{"formula": "Ba8Au5", "sg": "No. 12", "xc": "r²SCAN", "distance to the convex hull [meV per atom]": 16, "cohesive energy per atom [eV atom⁻¹]": 3.19, "density of states at the Fermi energy [per eV per atom]": 0.80, "band-structure Sommerfeld coefficient γ_band [mJ/(mol K²)]": 24.6, "theoretical density [g cm⁻³]": 5.80, "formation energy with SOC [eV atom⁻¹]": -0.613}
{"formula": "Y8Al7SbO24", "sg": "P-1", "xc": "r²SCAN, harmonic", "upper-to-lower edge frequency ratio of the lowest phonon band gap (r2SCAN, 1 if no gap)": 1, "vibrational zero-point energy at the r²SCAN level [meV per atom]": 69.1, "r2SCAN vibrational entropy at 298 K [J/(mol K)]": 704}
{"formula": "Ir2PtRhAl2", "sg": "No. 99", "xc": "PBEsol+DMFT", "Sommerfeld coefficient [mJ/(mol K²)]": 13.464}
{"formula": "LuScSbAs", "sg": "R3m", "xc": "a learned potential, harmonic, on a structure that the potential relaxed and DFT didn't", "edge ratio ν_high/ν_low of the lowest-lying vibrational band gap predicted by an ML potential (1 for a gapless spectrum)": 1.06, "vibrational zero-point energy calculated with a machine learning force field [meV per atom]": 27.4, "vibrational entropy at 298 K from a machine-learning potential [J/(mol K)]": 145.2}
{"formula": "cerium niobate (CeNbO4)", "sg": "No. 15", "xc": "r²SCAN+U", "Cv (T = 50 K) [J/(mol K)]": 21.0, "Cv (T = 100 K) [J/(mol K)]": 54.0, "Cv (T = 200 K) [J/(mol K)]": 95.4, "Cv (T = 298 K) [J/(mol K)]": 116.4, "Cv (T = 600 K) [J/(mol K)]": 139.2, "Cv (T = 1000 K) [J/(mol K)]": 145.8}
{"formula": "V4InC2Sb", "sg": "No. 187", "xc": "PBEsol+DMFT", "Sommerfeld coefficient [mJ/(mol K²)]": 17.856}
{"formula": "Hf3B4", "sg": "No. 71", "xc": "r²SCAN", "phonon entropy Sph(50 K) [J/(mol K)]": 6.3, "phonon entropy Sph(100 K) [J/(mol K)]": 31.5, "phonon entropy Sph(200 K) [J/(mol K)]": 82.6, "phonon entropy Sph(298 K) [J/(mol K)]": 127.4, "phonon entropy Sph(600 K) [J/(mol K)]": 229.6, "phonon entropy Sph(1000 K) [J/(mol K)]": 313.6}
{"formula": "HfTi2Al3", "sg": "Cmmm", "xc": "r²SCAN", "distance to the convex hull [meV per atom]": 38, "cohesive energy per atom [eV atom⁻¹]": 4.84, "density of states at the Fermi energy [per eV per atom]": 0.61, "band-structure Sommerfeld coefficient γ_band [mJ/(mol K²)]": 8.70, "theoretical density [g cm⁻³]": 5.79, "formation energy with SOC [eV atom⁻¹]": -0.423}